Within GGA-PBEsol, Pt2Pd3Li intermetallic [P4/mmm] is found to have a unit-cell volume (Z = 1) of 84.82 Å³ and a volume per atom of 14.14 Å³.